DFT results

We ran PBEsol on MnCo4Ni (P2/m) and found that its cell volume V is 63.24 Å³, its number of formula units Z is 1 and its volume per atom is 10.54 Å³.
We ran rev-vdW-DF2 on SnMoSSe3 (Pm) and found that its cell volume V (6 atoms) is 143.9 Å³.
When H3B7O9 (C2) is calculated with PBE, the cell volume V is 998.3 Å³ and the number of formula units Z is 2.
When Co5Mo3 (P4/mmm) is calculated with EAM (force field) (remark: doubtful: it relaxed to a cell whose proportions differ from the given one's by over 8%), the cell volume V is 104.6 Å³ and the number of formula units Z is 1.
We ran r2SCAN+rVV10 on La2BiO2 (I4/mmm) and found that its cell volume V is 233.1 Å³ and its number of atoms in the cell is 10.
When Ag3Ga2 (P-3m1) is calculated with r2SCAN, the cell volume V is 90.65 Å³, the number of atoms in the cell is 5 and the volume per atom is 18.13 Å³.
When CuSe3Br (Pmna) is calculated with B3LYP, the cell volume V is 598.8 Å³, the number of atoms in the cell is 20 and the volume per atom is 29.94 Å³.
When SrCaZr2O6 (P4/mmm) is calculated with SevenNet-l3i5+D3(BJ) (machine-learned potential), the cell volume V is 143.7 Å³ and the number of formula units Z is 1.